Simulation summary

[r²SCAN+U+rVV10] Mn3PtO8 [R-3m], at 600 K: median speed (heat carriers along the best direction) = 3.4 km/s, median lifetime (heat carriers along the best direction) = 12 ps
[r²SCAN] ThNF [R-3m], at 600 K: median speed (heat carriers along the best direction) = 2.0 km/s, median lifetime (heat carriers along the best direction) = 5.7 ps
[r²SCAN+rVV10] Cu(HSeO3)2 [P21/c], at 300 K: median speed (heat carriers along the best direction) = 1.7 km/s
[r²SCAN+rVV10] BiScSe₃ [R3m], T = 300 K: median speed (heat carriers along the worst direction) = 1.5 km/s, median lifetime (heat carriers along the worst direction) = 120 ps